- Sn4BiAs2 (C2/m): DFT-r2SCAN unit-cell volume 382.5 Å³, number of formula units Z 2
- MoPoTe (P63mc): optB86b-vdW unit cell volume 158.5 Å³, number of atoms in the cell 6, volume per atom 26.41 Å³
- Cu2ZnCl4 (P-42m): DFT (LDA) cell volume V 138.0 Å³, number of formula units Z 1
- tetragonal BiOCl (P4/nmm): vdW-DF2 volume of the unit cell (6 atoms) 124.7 Å³, volume per atom 20.78 Å³